At the r2SCAN level, Sr2LaAu6 (space group P6/mmm) shows an unscreened Drude ħω_p of 4.32 eV, a smallest eigenvalue of the unscreened plasma frequency tensor of 3.23 eV, a first (lowest) plasmon energy of 8.10 eV, a LSPR quality factor −ε′/ε″ (λ = 633 nm) of 0.20, a total solar absorptance of an opaque surface of 44 % and a luminous transmittance of a 10 nm thick film of 43 %.
According to HSE06 with spin–orbit coupling, holes in Ni2In-type SrF2 (space group P63/mmc) has a largest ratio of power factor to scattering time at 300 K of 16 ×10¹⁰ W/(m K² s), a largest ratio of power factor to scattering time at 600 K of 36 ×10¹⁰ W/(m K² s) and a largest ratio of power factor to scattering time at 900 K of 45 ×10¹⁰ W/(m K² s).
According to r2SCAN, BaRuIrO6 (space group P312) has a V_zz at the Ba nucleus of -5.49 ×10²¹ V/m², a η_Q(Ba) of 0.00, a size of the Ba NMR quadrupolar coupling C_Q of 31.4 MHz, a max. NQR freq. (Ba) of 15.7 MHz, a V_zz at the Ru nucleus of 4.43 ×10²¹ V/m² and a η_Q(Ru) of 0.00.
According to a dielectric-dependent hybrid with spin–orbit coupling, the β-AlxIn1−xGaO3 (x = 0.75)/β-Ga2O3 interface, strained to β-Al1.25Ga0.75O3 (010) (remark: this method failed a lab check: barrier for holes) has a valence band offset E_v(β-Al0.75In0.25GaO3) − E_v(β-Ga2O3) of 0.092 eV.
At the LDA level, Cd2Al2S2Se3 (space group P-3m1) shows a Hill shear modulus of 20.59 GPa, an E_Hill of 53.20 GPa, a second-order elastic constant C11 of 96.87 GPa, a second-order elastic constant C12 of 39.64 GPa and a second-order elastic constant C13 of 20.21 GPa.
According to r2SCAN, Ba3La2Ti2Nb2O15 (space group P-3m1) has an E above hull of 28 meV/atom, a cohesive energy of 6.66 eV atom⁻¹ and a D_calc of 6.24 g/cm³.
According to r2SCAN, Ta4NiAl (space group P4/mcc) has an unscreened Drude ħω_p of 2.30 eV, a smallest eigenvalue of the unscreened plasma frequency tensor of 2.01 eV, a first (lowest) plasmon energy of 19.52 eV, a total solar absorptance of an opaque surface of 42 %, a luminous transmittance of a 10 nm thick film of 20 % and a spectral extent of optical hyperbolicity of 0.00 eV.
According to MS2, TaNb2Si3C6 (space group P3m1) (same cell size and shape as TaTi2Si3C6) has a calculated electronic band gap of 0.0 eV.
According to r²SCAN with HSE06 band edges, nitrogen on the oxygen site (N_O) in KNaNdTaO5 (space group P4/nmm) (2c site at fractional coordinates (0.25, 0.25, 0.97), growth optimized for forming this defect) has an energy of formation for net charge +2 with the electron chemical potential at the VBM of -0.86 eV, an energy of formation for net charge 0 with the electron chemical potential at the VBM of 2.11 eV and an energy of formation for net charge -1 with the electron chemical potential at the VBM of 4.02 eV.
At the r2SCAN level, YPt7Bi2P2 (space group I4/mmm) shows a N(E_F) of 0.30 per eV per atom.
At the SevenNet-l3i5 (machine-learned potential) level, Cd4STe3 (space group Pmn21) shows a Hill shear modulus of 12.55 GPa, an E_Hill of 33.87 GPa, a highest Γ-point phonon frequency of the simulation cell of 235.8 cm^-1, a Poisson's ratio (Hill) of 0.349, a polycrystalline longitudinal sound velocity of 3.189 km s⁻¹ and an aggregate shear-wave velocity V_S of 1.534 km s⁻¹.
According to r²SCAN+rVV10, non-crystalline Se-Sb-S-Ge (20 at.% Sb, 16 at.% S and 14 at.% Ge, balance Se) (remark: a learned potential made the glass) has a material density of 4.416 g/cm³, an elastic modulus (E) of 16.6 GPa, an average atomic coordination of 2.52, a mean bond length of 2.466 Å and an energy of formation of -0.191 eV atom⁻¹.